Computed values

- B2 AlSc: DFT (r2SCAN) density 3.12 g/cm³, energy above competing phases 7 meV/atom, cohesive energy 4.28 eV/atom, states at Fermi level 0.36 per eV per atom
- CsSrCl3 [Pnma]: r²SCAN+rVV10 density 3.13 g/cm³, cohesive energy 4.03 eV/atom